According to rev-vdW-DF2, Ge$_2$PbCl$_7$F (space group Cm, no. 8) has a volume of the conventional unit cell of 628.8 Å³ and a number of formula units Z of 2.
According to GGA-PBEsol, ZrWSi$_4$ (space group F222, no. 22) has a volume of the unit cell (Z = 4) of 352.9 Å³ and a volume per atom of 14.70 Å³.
According to r²SCAN, CsRbAg$_2$(NO$_3$)$_2$F$_2$ (space group P-6m2, no. 187) has a volume of the conventional unit cell of 238.6 Å³ and a number of formula units Z of 1.
At the r²SCAN level, La5Bi3Al8O24 (space group R3) shows a cell volume V (hexagonal axes) of 1312 Å³, a number of atoms in the cell of 120 and a volume per atom of 10.93 Å³.
According to PET-OMat-S (machine-learned potential), Rh$_3$PdGa$_2$ (space group P-3m1, no. 164) has a conventional cell volume of 86.15 Å³ and a number of atoms in the cell of 6.
According to GGA-PBE, LiFeS2 (space group Pna21) has a volume of the conventional unit cell of 316.6 Å³ and a number of formula units Z of 4.
At the PET-OMat-S (machine-learned potential) level, Cs$_2$Na$_3$LiSbAs (space group Pm, no. 6) shows a conventional cell volume of 286.2 Å³, a number of formula units Z of 1 and a volume per atom of 35.78 Å³.
According to r²SCAN, LaAuCu$_2$ (space group R3m, no. 160) has a volume of the unit cell (hexagonal axes) of 243.0 Å³ and a number of atoms in the cell of 12.
At the r²SCAN level, LiCaMgSiN$_3$ (space group C2/m, no. 12) shows a cell volume V of 323.7 Å³ and a number of atoms in the cell of 28.
According to r2SCAN+rVV10, Ge2SSe2Te (space group P3m1) has a unit cell volume of 140.5 Å³ and a number of formula units Z of 1.
At the MS2 level, Ba$_2$ZnGe (space group Amm2, no. 38) shows a conventional cell volume of 270.7 Å³ and a number of formula units Z of 2.
At the r²SCAN level, Te7Se2 (space group P2/c) shows a volume of the conventional unit cell (Z = 2) of 665.6 Å³.
According to r²SCAN, W$_2$ReB$_{12}$ (space group Cmcm, no. 63) has a cell volume of 489.6 Å³, a number of formula units Z of 4 and a volume per atom of 8.160 Å³.
At the PET-MAD-S 1.6 (machine-learned potential) level, Ta$_3$TiC$_2$Ge$_2$ (space group P3m1, no. 156) shows a cell volume (8 atoms) of 110.8 Å³.
According to GGA-PBEsol, ZnAl$_2$O$_4$ (space group Cmcm, no. 63) has a cell volume V of 243.4 Å³ and a number of atoms in the cell of 28.
At the r2SCAN+rVV10 level, InSnCl$_3$ (space group Pnma, no. 62) shows a unit cell volume (20 atoms) of 559.0 Å³.